{"compound": "intermetallic VFe3Al2", "space_group": "Cmmm", "method": "r2SCAN", "EFG tensor eigenvalue V_zz for V [×10²¹ V/m²]": -1.17, "asymmetry parameter of the electric field gradient at V": 0.15, "abs(C_Q) for V [MHz]": 1.48, "highest pure quadrupole resonance frequency of vanadium [MHz]": 0.316}